First-principles data

- CaLaY2Te4 [P2/m, no. 10]: r²SCAN+rVV10 unscreened free-electron (Drude) plasma energy 4.14 eV, smallest principal Drude plasma energy ħω_p 3.89 eV, lowest plasmon excitation energy 15.19 eV, solar energy absorption of an opaque layer 54 %, fraction of daylight transmitted by a 10-nm-thick film 80 %, hyperbolic window width 0.00 eV
- Fe(CH6N3)2(SO4)2F [C2/c, no. 15]: derived from the RPA on the spins' coupling (on r²SCAN+U's orbitals) RPA stabilisation of the most favourable antiparallel state with respect to the ferromagnet 27 meV per magnetic atom